{"formula": "orthorhombic BiV3O9", "sg": "C2221", "case": "holes", "xc": "r2SCAN+SOC", "Seebeck coefficient S at T = 600 K and doping concentration 1e+18 cm⁻³ [μV/K]": 770, "Seebeck coefficient S at T = 600 K and doping concentration 1e+19 cm⁻³ [μV/K]": 572, "Seebeck coefficient S at T = 600 K and doping concentration 1e+20 cm⁻³ [μV/K]": 373, "Seebeck coefficient S at T = 600 K and doping concentration 1e+21 cm⁻³ [μV/K]": 173}
{"formula": "hexagonal Y6RuGa2", "sg": "P-62m", "xc": "r2SCAN meta-GGA", "optical absorption per unit volume of a small spherical particle in water between 400 and 700 nm [μm²/μm³]": 16, "optical absorption per unit volume of a small spherical particle in water between 700 and 1350 nm [μm²/μm³]": 6.1}
{"formula": "FeRhIr", "sg": "P3m1", "xc": "r2SCAN meta-GGA", "stiffness coefficient c11 [GPa]": 438, "stiffness coefficient c12 [GPa]": 141, "stiffness coefficient c13 [GPa]": 162, "stiffness coefficient c33 [GPa]": 467, "stiffness coefficient c44 [GPa]": 84.7, "stiffness coefficient c14 [GPa]": -39.7}
{"formula": "tetragonal Ta4VSi3", "sg": "I4/mcm", "xc": "r2SCAN meta-GGA", "CIELAB lightness": 79, "CIELAB a*": 2, "b* value": 2, "metric chroma C*_ab": 3}
{"formula": "rhombohedral Ba2SrUO6", "sg": "R-3", "case": "vacancy on the Ba sublattice", "xc": "HSE06 hybrid DFT", "remark": "The perfect crystal gains by a distortion that a defect or a carrier set off in another calculation, so it is probably unstable at 0 K, and these numbers are for the undistorted form", "(0/2-) charge transition level above the VBM [eV]": 0.91, "(0/2-) charge transition level below the CBM [eV]": 3.31}
{"formula": "a-Al2O3 with a Co3Ti overlayer", "xc": "r2SCAN with HSE06 band edges", "remark": "a learned potential made the glass; doubtful", "p-type SBH [eV]": 4.169}
{"formula": "cubic RuNi3", "sg": "Pm-3m", "case": "at the lattice parameters of RuPd3", "xc": "r2SCAN meta-GGA", "density of states within about 0.2 eV of the Fermi energy [states/eV per atom]": 0.850, "average Fermi velocity [10⁵ m/s]": 2.743, "spin polarisation near the Fermi level [%]": -69.00, "G_Hill [GPa]": 43.93, "Young's modulus (Voigt–Reuss–Hill average) [GPa]": 105.8, "second-order elastic constant C11 [GPa]": 109.0}
{"formula": "ScHf7NiPd9Sn8", "sg": "R3m", "xc": "r2SCAN meta-GGA", "max. atomic moment [μB]": 0.29, "μ_0M [T]": 0.02, "abs(P(E_F)) [%]": 22, "ferromagnetic stabilization energy relative to the lowest competing magnetic order [meV per magnetic atom]": 6}
{"formula": "Tl2Ga2Se3Te", "sg": "R3m", "case": "+1.6% biaxial strain in the (0001) plane", "xc": "rVV10", "energy relative to the unstrained structure [meV atom⁻¹]": 3.046, "direction-averaged in-plane stress σ_ip (positive for tension) [GPa]": 0.978}
{"formula": "hexagonal TiB2 (10-12) deposited on zinc-blende AlSb (110)", "xc": "r2SCAN+rVV10", "remark": "this method failed a lab check: work of separation", "interfacial work of separation [J/m²]": 2.31}
{"formula": "SrLaAu2Sb2", "sg": "P-3m1", "xc": "OFR2", "density of states within about 0.2 eV of the Fermi energy [states/eV per atom]": 0.372}
{"formula": "Mg2GaPN4", "sg": "Pmn21", "case": "N vacancy, site 4b at 0.22 0.81 0.09", "xc": "HSE06 hybrid DFT", "remark": "further charges may be stable", "(0/-) charge transition level above the VBM [eV]": 2.87, "(0/-) charge transition level below the CBM [eV]": 1.18}